{"formula": "HgPb3S2Te2", "sg": "Cm", "xc": "HSE", "cell volume [Å³]": 548.3, "number of formula units Z": 2}
{"formula": "Si2SSe3", "sg": "Cm, monoclinic", "xc": "r2SCAN+D3(BJ)", "unit-cell volume (12 atoms) [Å³]": 326.5}
{"formula": "tin disulfide", "sg": "P4_2/mnm, tetragonal", "xc": "GGA-PBEsol", "volume of the conventional unit cell [Å³]": 139.1, "number of formula units Z": 2}
{"formula": "CaMgZn", "sg": "Amm2", "xc": "r²SCAN", "volume of the conventional unit cell (24 atoms) [Å³]": 569.0}
{"formula": "rubidium tetrachlorocuprate", "sg": "Cmce, orthorhombic", "xc": "r2SCAN+U+rVV10", "unit cell volume (28 atoms) [Å³]": 775.9, "volume per atom [Å³]": 27.71}
{"formula": "Rh3RuY2Si4", "sg": "P-4m2, tetragonal", "xc": "r²SCAN", "volume of the conventional unit cell [Å³]": 163.4, "number of atoms in the cell": 10}
{"formula": "PtLa2S", "sg": "R-3m, rhombohedral", "xc": "rev-vdW-DF2", "conventional cell volume (hexagonal axes, 12 atoms) [Å³]": 326.1}
{"formula": "InP2N4", "sg": "P-62m, hexagonal", "xc": "HSE", "volume of the unit cell [Å³]": 193.9, "number of formula units Z": 2}
{"formula": "yttrium monocarbide", "sg": "Cmcm, orthorhombic", "xc": "SevenNet-l3i5 (machine-learned potential)", "unit cell volume [Å³]": 123.3, "number of formula units Z": 4, "volume per atom [Å³]": 15.42}
{"formula": "GaCu7Si2", "sg": "I4/mmm, tetragonal", "xc": "r²SCAN", "volume of the conventional unit cell [Å³]": 262.2, "number of formula units Z": 2}
{"formula": "PbGeSi4N8", "sg": "I-4, tetragonal", "xc": "vdW-DF-cx", "unit cell volume (Z = 2) [Å³]": 314.4, "volume per atom [Å³]": 11.23}
{"formula": "In2SiO5", "sg": "Cmcm, orthorhombic", "xc": "GGA-PBEsol", "volume of the conventional unit cell (32 atoms) [Å³]": 389.0, "volume per atom [Å³]": 12.16}
{"formula": "Sn2Au2Sr", "sg": "I4/mmm, tetragonal", "xc": "rev-vdW-DF2", "volume of the conventional unit cell (10 atoms) [Å³]": 263.2}
{"formula": "wurtzite aluminum antimonide", "sg": "P6_3mc, hexagonal", "xc": "GGA-PBE", "cell volume (4 atoms) [Å³]": 120.2}
{"formula": "Pd6WTa", "sg": "Cmmm, orthorhombic", "xc": "HSE", "cell volume (16 atoms) [Å³]": 237.7}
{"formula": "GaPtPdMg", "sg": "F-43m, cubic", "xc": "r²SCAN", "unit cell volume (Z = 4) [Å³]": 238.7, "volume per atom [Å³]": 14.92}
{"formula": "Mn3Mo", "sg": "Cmcm, orthorhombic", "xc": "MACE-MPA-0 (machine-learned potential)", "unit cell volume (Z = 4) [Å³]": 198.6}
{"formula": "WTaTeSe3", "sg": "Pm, monoclinic", "xc": "r2SCAN+rVV10", "unit cell volume [Å³]": 136.5, "number of atoms in the cell": 6}
{"formula": "tantalum pentoxide", "sg": "Cm, monoclinic", "xc": "r²SCAN", "unit cell volume (Z = 6) [Å³]": 539.8}
{"formula": "RuNdSi3", "sg": "I4mm, tetragonal", "xc": "r²SCAN", "volume of the conventional unit cell (10 atoms) [Å³]": 176.3}
{"formula": "SnGa6Zn2", "sg": "C2/m, monoclinic", "xc": "r²SCAN", "unit cell volume [Å³]": 334.1, "number of formula units Z": 2}
{"formula": "Hg4Mg3CaAs4", "sg": "P1, triclinic", "xc": "GGA-PBEsol", "volume of the unit cell [Å³]": 282.3, "number of formula units Z": 1}
{"formula": "GaIn5P3As3", "sg": "Cm, monoclinic", "xc": "GGA-PBEsol", "conventional cell volume (Z = 2) [Å³]": 619.5}
{"formula": "Ba3C", "sg": "P6_3/mcm, hexagonal", "xc": "RPBE", "unit cell volume [Å³]": 363.9, "number of formula units Z": 2, "volume per atom [Å³]": 45.49}